Calculated properties

Q: What does r²SCAN with HSE06 band edges give for an O vacancy in Dion–Jacobson layered perovskite CsBa2Ta3O10 (lattice site 2h, frac. coords 0.5 0.5 0.1, in the growth limit where the defect forms most readily) (remark: further charges may be stable)?
A: The formation energy with Fermi level at valence band top (charge +2) is -6.36 eV, the formation energy with Fermi level at valence band top (charge +1) is -3.01 eV and the formation energy with Fermi level at valence band top (charge 0) is 0.36 eV.

Task: estimate the r²SCAN with HSE06 band edges result for the Li interstitial in α-Ga2O3 [R-3c] (optimal growth conditions for forming the defect).
Answer: formation energy with Fermi level at valence band top (charge +1) -1.55 eV and formation energy with Fermi level at valence band top (charge 0) 3.06 eV

Task: estimate the r²SCAN+rVV10 with HSE06 band edges result for a Hf vacancy in hafnium sulfide (HfS3) [P2_1/m] (optimal growth conditions for forming the defect).
Answer: formation energy with Fermi level at valence band top (charge -1) 3.89 eV, formation energy with Fermi level at valence band top (charge -2) 5.22 eV and formation energy with Fermi level at valence band top (charge -3) 7.36 eV

Q: What does r²SCAN with HSE06 band edges give for the H interstitial in La2O2Se [P-3m1] (optimal growth conditions for forming the defect)?
A: The formation energy with Fermi level at valence band top (charge +1) is -0.36 eV and the formation energy with Fermi level at valence band top (charge -1) is 2.90 eV.

Task: estimate the r²SCAN with HSE06 band edges result for Al substituting for Zn in cation-ordered wurtzite Zn3WN4 (4b (0.25, 0.33, 0.5), μi set by the competing phases the host would decompose into) (remark: further charges may be stable).
Answer: formation energy with Fermi level at valence band top (charge +1) -1.86 eV and formation energy with Fermi level at valence band top (charge 0) 1.44 eV

Q: What does r²SCAN with HSE06 band edges give for interstitial H in HfZrO4 [P21] (in the growth that favours it most) (remark: further charges may be stable)?
A: The formation energy with Fermi level at valence band top (charge +1) is -1.87 eV and the formation energy with Fermi level at valence band top (charge -1) is 5.93 eV.

Q: What does r²SCAN with HSE06 band edges give for a Te vacancy in Bi2TeO6 [P2_1/c] (in equilibrium with the host's decomposition products)?
A: The formation energy with Fermi level at valence band top (charge -4) is 13.47 eV and the formation energy with Fermi level at valence band top (charge -6) is 18.98 eV.

Task: estimate the r²SCAN with HSE06 band edges result for the H interstitial in Au2(Se2O5)(SeO3)2 [C2/c] (in equilibrium with the host's decomposition products) (remark: further charges may be stable).
Answer: formation energy with Fermi level at valence band top (charge +1) -1.22 eV and formation energy with Fermi level at valence band top (charge -1) 3.94 eV

Task: estimate the r²SCAN with HSE06 band edges result for S substituting for F in Ba2ScO3F [I4mm] (optimal growth conditions for forming the defect).
Answer: formation energy with Fermi level at valence band top (charge -1) 3.80 eV

Task: estimate the r²SCAN with HSE06 band edges result for P substituting for S in GeS2 [I-42d] (optimal growth conditions for forming the defect).
Answer: formation energy with Fermi level at valence band top (charge +3) -0.19 eV, formation energy with Fermi level at valence band top (charge +2) 0.93 eV, formation energy with Fermi level at valence band top (charge +1) 0.52 eV, formation energy with Fermi level at valence band top (charge 0) 1.24 eV and formation energy with Fermi level at valence band top (charge -1) 3.15 eV

Task: estimate the r²SCAN with HSE06 band edges result for a Be vacancy in ordered BeSn0.5Si0.5As2 [I-4] (Wyckoff 2c, x = 0, y = 0.5, z = 0.25, in the chemical potential limit that most favors the defect) (remark: further charges may be stable).
Answer: formation energy with Fermi level at valence band top (charge +2) 1.91 eV, formation energy with Fermi level at valence band top (charge +1) 2.03 eV, formation energy with Fermi level at valence band top (charge 0) 2.01 eV, formation energy with Fermi level at valence band top (charge -1) 2.43 eV and formation energy with Fermi level at valence band top (charge -2) 2.77 eV

Task: estimate the r²SCAN with HSE06 band edges result for La substituting for Sr in strontium aluminum niobium oxide (Sr2AlNbO6) [Fm-3m] (optimal growth conditions for forming the defect) (remark: further charges may be stable).
Answer: formation energy with Fermi level at valence band top (charge +1) -3.53 eV and formation energy with Fermi level at valence band top (charge 0) 0.42 eV

Task: estimate the r²SCAN with HSE06 band edges result for Zr substituting for La in Ba2LaSbO6 [R-3] (optimal growth conditions for forming the defect) (remark: further charges may be stable).
Answer: formation energy with Fermi level at valence band top (charge +1) -2.70 eV, formation energy with Fermi level at valence band top (charge -1) 5.95 eV, formation energy with Fermi level at valence band top (charge -2) 10.88 eV and formation energy with Fermi level at valence band top (charge -3) 14.70 eV

Task: estimate the r²SCAN with HSE06 band edges result for F substituting for S in silver copper indium sulfide (AgCuIn2S4) [I-42m] (optimal growth conditions for forming the defect).
Answer: formation energy with Fermi level at valence band top (charge +1) 0.39 eV, formation energy with Fermi level at valence band top (charge 0) 1.46 eV and formation energy with Fermi level at valence band top (charge -1) 2.73 eV

Q: What does r²SCAN+rVV10 with HSE06 band edges give for N substituting for Se in ordered Sb2Se1.5S1.5 [Pmc2_1] (at (0, 0.05, 0.69) on Wyckoff site 2a, growth optimized to form this defect) (remark: further charges may be stable)?
A: The formation energy with Fermi level at valence band top (charge +3) is 2.12 eV, the formation energy with Fermi level at valence band top (charge +2) is 2.93 eV, the formation energy with Fermi level at valence band top (charge +1) is 3.47 eV and the formation energy with Fermi level at valence band top (charge -1) is 3.02 eV.

Task: estimate the r²SCAN with HSE06 band edges result for Pm substituting for Zn in KZn2(BO3)Cl2 [R32] (optimal growth conditions for forming the defect) (remark: further charges may be stable).
Answer: formation energy with Fermi level at valence band top (charge +1) -1.45 eV

Task: estimate the r²SCAN with HSE06 band edges result for Rh substituting for In in zinc indium gallium oxide (ZnInGaO4) [R3m] (optimal growth conditions for forming the defect).
Answer: formation energy with Fermi level at valence band top (charge +3) -0.90 eV, formation energy with Fermi level at valence band top (charge +2) -1.79 eV, formation energy with Fermi level at valence band top (charge +1) -1.21 eV and formation energy with Fermi level at valence band top (charge 0) 0.15 eV

Task: estimate the r²SCAN with HSE06 band edges result for an As vacancy in ordered Mg0.5Cd0.5SiAs2 [I-4] (optimal growth conditions for forming the defect).
Answer: formation energy with Fermi level at valence band top (charge -3) 7.52 eV

Task: estimate the r²SCAN with HSE06 band edges result for the H interstitial in antifluorite Mg2Ge [Fm-3m] (optimal growth conditions for forming the defect).
Answer: formation energy with Fermi level at valence band top (charge +1) 1.46 eV and formation energy with Fermi level at valence band top (charge -1) 2.12 eV

Q: What does r²SCAN with HSE06 band edges give for Al substituting for Zr in ordered Hf0.25Zr0.75O2 [I-42m] (Wyckoff site 2b, x = 0, y = 0, z = 0.5, growth conditions minimizing the defect formation energy)?
A: The formation energy with Fermi level at valence band top (charge +3) is -1.30 eV, the formation energy with Fermi level at valence band top (charge 0) is 2.55 eV and the formation energy with Fermi level at valence band top (charge -1) is 3.52 eV.

Q: What does r²SCAN+rVV10 with HSE06 band edges give for F substituting for Te in magnesium beryllium telluride (MgBe2Te3) [Cc] (at (0.36, 0.4, 0.1) on Wyckoff site 4a, growth optimized to form this defect)?
A: The formation energy with Fermi level at valence band top (charge +1) is 0.61 eV, the formation energy with Fermi level at valence band top (charge 0) is 2.56 eV and the formation energy with Fermi level at valence band top (charge -1) is 4.32 eV.

Task: estimate the r²SCAN with HSE06 band edges result for an O vacancy in delafossite AgScO2 (in equilibrium with the host's decomposition products) (remark: further charges may be stable).
Answer: formation energy with Fermi level at valence band top (charge +2) 1.37 eV, formation energy with Fermi level at valence band top (charge +1) 2.42 eV and formation energy with Fermi level at valence band top (charge 0) 4.10 eV

Task: estimate the r²SCAN+rVV10 with HSE06 band edges result for a P-on-Sb antisite in CdSnSbP [Cc] (optimal growth conditions for forming the defect).
Answer: formation energy with Fermi level at valence band top (charge 0) 0.13 eV and formation energy with Fermi level at valence band top (charge -1) 1.48 eV

Task: estimate the r²SCAN with HSE06 band edges result for C substituting for N in Ba5Si2N6 [P2_12_12_1] (Wyckoff position 4a at (0.06, 0.82, 0.39), chemical potentials set by the host's decomposition phases).
Answer: formation energy with Fermi level at valence band top (charge +3) 2.65 eV, formation energy with Fermi level at valence band top (charge +2) 3.00 eV, formation energy with Fermi level at valence band top (charge 0) 4.62 eV and formation energy with Fermi level at valence band top (charge -1) 6.16 eV

Task: estimate the r²SCAN with HSE06 band edges result for the H interstitial in lanthanum tungsten oxide (La2WO6) [Pmn2_1] (optimal growth conditions for forming the defect).
Answer: formation energy with Fermi level at valence band top (charge +1) -2.21 eV, formation energy with Fermi level at valence band top (charge 0) 1.29 eV and formation energy with Fermi level at valence band top (charge -1) 4.81 eV

Task: estimate the r²SCAN with HSE06 band edges result for substitutional Li in C [Fd-3m] (optimal growth conditions for forming the defect).
Answer: formation energy with Fermi level at valence band top (charge 0) 8.44 eV, formation energy with Fermi level at valence band top (charge -1) 10.88 eV, formation energy with Fermi level at valence band top (charge -2) 14.33 eV and formation energy with Fermi level at valence band top (charge -3) 18.80 eV

Task: estimate the r²SCAN+rVV10 with HSE06 band edges result for S substituting for N in C28H16Cu2FeN12 [P-1] (2i site, fractional coordinates 0.2, 0.79, 0.02, in equilibrium with the competing phases the host would decompose into).
Answer: formation energy with Fermi level at valence band top (charge +1) 2.22 eV, formation energy with Fermi level at valence band top (charge 0) 3.18 eV and formation energy with Fermi level at valence band top (charge -1) 5.72 eV

Task: estimate the r²SCAN+rVV10 with HSE06 band edges result for F on O's site in Hg(NO3)(OH) [P21/c] (site 4e at 0.11 0.63 0.9, in equilibrium with the phases into which the crystal would decompose).
Answer: formation energy with Fermi level at valence band top (charge +1) -0.76 eV and formation energy with Fermi level at valence band top (charge -1) 4.03 eV

Q: What does r²SCAN with HSE06 band edges give for an O vacancy in Pr2(HPO3)3·H2O [P2_1/c] (position 4e, fractional coordinates 0.34, 0.12, 0.8, with the crystal's decomposition phases as atomic reservoirs) (remark: further charges may be stable)?
A: The formation energy with Fermi level at valence band top (charge +2) is -5.28 eV and the formation energy with Fermi level at valence band top (charge 0) is 0.36 eV.

Task: estimate the r²SCAN with HSE06 band edges result for Al substituting for Si in Rb2Li2SiO4 [P-1] (optimal growth conditions for forming the defect).
Answer: formation energy with Fermi level at valence band top (charge +1) 0.99 eV, formation energy with Fermi level at valence band top (charge 0) 1.15 eV and formation energy with Fermi level at valence band top (charge -1) 2.67 eV

Q: What does r²SCAN with HSE06 band edges give for F substituting for O in barium lanthanum bismuth oxide (Ba2LaBiO6) [C2/m] (4i site at (0.27, 0, 0.19), under the growth conditions most favorable for the defect) (remark: further charges may be stable)?
A: The formation energy with Fermi level at valence band top (charge +1) is -1.50 eV.

Q: What does r²SCAN+rVV10 with HSE06 band edges give for N substituting for S in barium terbium sulfide (BaTb2S4) [Pnma] (Wyckoff 4c, x = 0.08, y = 0.25, z = 0.58, in the chemical potential limit that most favors the defect) (remark: further charges may be stable)?
A: The formation energy with Fermi level at valence band top (charge +2) is 1.11 eV, the formation energy with Fermi level at valence band top (charge +1) is 1.76 eV, the formation energy with Fermi level at valence band top (charge 0) is 2.40 eV and the formation energy with Fermi level at valence band top (charge -1) is 2.99 eV.